Computed values

## B8 AlAs, (10-10) face
DFT (r2SCAN) results
surface energy: 0.80 J/m2

## Ti3O2 (space group R-3c), (10-11) surface
DFT (r2SCAN) results
surface energy: 1.89 J/m2

## AlPd$_2$Y$_2$ (space group #127), (101) face, d$_{slab}$ = 11.7 Å
hybrid DFT (HSE06) results
remark: doubtful: it includes the strain energy of another functional's geometry
surface energy: 1.24 J/m2

## Cu2CdGeTe2Se2 (space group C2), (111) surface
r²SCAN+rVV10 results
remark: may be polar
surface energy: 0.55 J/m2